DFT results

At the r2SCAN level, the strontium iridium copper silicide Sr₂Ir₂CuSi₃ in Amm2, no. 38 shows a unit-cell volume of 302.2 Å³ and a number of formula units Z of 2.
At the r2SCAN level, the calcium zirconium oxide CaZr₄O₉ in C2/m, no. 12 shows a cell volume V (56 atoms) of 695.5 Å³.
According to GFN1-xTB (tight binding), SnSi5C6 in P31m has a cell volume of 138.9 Å³ and a number of atoms in the cell of 12.
According to r2SCAN, the tin silicide SnSi₅ in P3m1, no. 156 has a cell volume of 133.9 Å³ and a number of formula units Z of 1.
According to rigid-ion Morse (force field), the scandium copper aluminum oxide ScCu₂AlO₄ in P-3m1, no. 164 has a unit cell volume of 90.66 Å³, a number of formula units Z of 1 and a volume per atom of 11.33 Å³.
At the PBEsol level, AcH2 in Fm-3m shows a volume of the conventional unit cell of 199.1 Å³ and a number of atoms in the cell of 12.
At the r2SCAN level, the Mg-Zn-Al compound MgZnAl₂ in I-4m2, no. 119 shows a cell volume V of 135.4 Å³ and a number of formula units Z of 2.
At the HSE06 level, Fe3Si in Fm-3m (remark: doubtful) shows a cell volume V of 190.6 Å³, a number of formula units Z of 4 and a volume per atom of 11.91 Å³.
According to r2SCAN, the uranium silicide USi₃ in Pm-3m, no. 221 has a unit cell volume of 65.24 Å³ and a number of formula units Z of 1.
At the r2SCAN level, the hafnium tantalum nitride HfTaN₂ in Pbcm, no. 57 shows a volume of the conventional unit cell of 177.1 Å³, a number of formula units Z of 4 and a volume per atom of 11.07 Å³.
At the r2SCAN level, La4PtSeTeS in Imma shows a conventional cell volume of 942.7 Å³ and a number of formula units Z of 4.
According to MACE-MPA-0 (machine-learned potential), θ-Al2O3 in C2/m has a unit cell volume of 193.1 Å³, a number of formula units Z of 4 and a volume per atom of 9.657 Å³.
At the SevenNet-0 (machine-learned potential) level, the Ti-W compound TiW₈ in I4/mmm, no. 139 shows a conventional cell volume of 292.5 Å³ and a number of atoms in the cell of 18.
At the PBEsol level, NbNi5 in Cmmm shows a cell volume (Z = 2) of 136.8 Å³.
At the vdW-DF3-opt2 level, the Ta-Au compound TaAu₃ in P4/mmm, no. 123 shows a unit cell volume (4 atoms) of 69.48 Å³.
According to r2SCAN+U, the strontium nickel platinum oxide Sr₃NiPtO₆ in R-3c, no. 167 has a volume of the unit cell (hexagonal axes) of 892.3 Å³, a number of formula units Z of 6 and a volume per atom of 13.52 Å³.
According to r2SCAN, the calcium gallium nitride CaGa₂N₂ in P6₃/mmc, no. 194 has a unit cell volume of 131.9 Å³ and a number of formula units Z of 2.
According to PBEsol, GaInSSe in R3m has a volume of the unit cell (hexagonal axes, 12 atoms) of 254.5 Å³.
According to revPBE+D3, the aluminum gallium oxide Al₃GaO₆ in Cm, no. 8 has a unit cell volume of 195.1 Å³, a number of formula units Z of 2 and a volume per atom of 9.755 Å³.
At the r2SCAN level, YTlSTe in R3m, no. 160 shows a unit-cell volume (hexagonal axes, 12 atoms) of 370.4 Å³.
According to r2SCAN, the Ta-Cu-Au compound Ta₈CuAu₃ in P4/mmm, no. 123 has a unit-cell volume of 209.3 Å³ and a number of formula units Z of 1.
At the PBEsol level, the Zr-V-Nb compound Zr₅VNb₆ in Imm2, no. 44 shows a volume of the conventional unit cell of 452.4 Å³, a number of atoms in the cell of 24 and a volume per atom of 18.85 Å³.
According to r2SCAN, RbGe3NbO9 in P-6c2 has a conventional cell volume of 442.7 Å³ and a number of formula units Z of 2.
According to rVV10, ordered Sb₂Se₂Te₀.₅S₀.₅ in P2/m, no. 10 has a volume of the unit cell (10 atoms) of 286.2 Å³ and a volume per atom of 28.62 Å³.